KNO2 in Imm2 was studied in DFT-PBEsol, where its conventional cell volume (8 atoms) equals 146.3 Å³.
V2AlC MAX phase in P63/mmc was studied in DFT-r2SCAN, where its unit cell volume equals 94.56 Å³ and its number of atoms in the cell equals 8.
Within DFT-PBE, MoN₂W in P3m1 is found to have a unit cell volume of 162.9 Å³ and a number of formula units Z of 4.
Ba₂Zn₃ in C2/m was studied in DFT-PBEsol, where its conventional cell volume equals 279.4 Å³ and its number of formula units Z equals 2.